Simulation summary

| Formula | Space group | Functional | Calculated band gap [eV] |
|---|---|---|---|
| Cu₃Sn(PO₄)₄ | Pm, no. 6 | r²SCAN | 0.32 |